First-principles data

Au$_5$Sn in which Ni and Sb respectively replace 8 of 20 Au and 2 of 4 Sn atoms | r2SCAN meta-GGA (remark: it fails the test of stability) | volume change on forming from the elements: -7.11 % | heat of formation: 0.0279 eV/atom | energy above competing phases: 0.1257 eV/atom
Ag$_3$Sn with 4/18 substitution of Ag atoms by Fe | r2SCAN meta-GGA (remark: it fails the test of stability) | volume change on forming from the elements: -4.99 % | heat of formation: 0.0990 eV/atom | energy above competing phases: 0.11 eV/atom
Cu$_6$Sn$_5$ with 2/10 substitution of Sn atoms by Zn | r2SCAN meta-GGA | volume change on forming from the elements: -4.11 % | heat of formation: -0.0349 eV/atom | energy above competing phases: 0.023 eV/atom
Cu$_{10}$Sn$_3$ in which Pd and Ga respectively replace 2 of 20 Cu and 2 of 6 Sn atoms | r2SCAN meta-GGA (remark: it fails the test of stability) | volume change on forming from the elements: -7.72 % | heat of formation: -0.0866 eV/atom | energy above competing phases: 0.039 eV/atom
CuAl with 2/10 substitution of Cu atoms by Au | r2SCAN meta-GGA | volume change on forming from the elements: 0.923 % | heat of formation: -0.274 eV/atom | energy above competing phases: 0.035 eV/atom
Cu$_2$Al$_3$ with 4/8 substitution of Cu atoms by Pd | r2SCAN meta-GGA | volume change on forming from the elements: 3.17 % | heat of formation: -0.522 eV/atom | energy above competing phases: -0.021 eV/atom
pure PdSn | r2SCAN meta-GGA | volume change on forming from the elements: -8.48 % | heat of formation: -110.94 kJ/mol | energy above competing phases: -14.68 kJ/mol | Young's modulus: 109.400 GPa | bulk modulus: 109.6 GPa | shear modulus: 41.0 GPa
Ni$_3$Sn in which Cu and Sb respectively replace 4 of 18 Ni and 2 of 6 Sn atoms | r2SCAN meta-GGA | volume change on forming from the elements: -16.00 % | heat of formation: -0.1035 eV/atom | energy above competing phases: 0.0496 eV/atom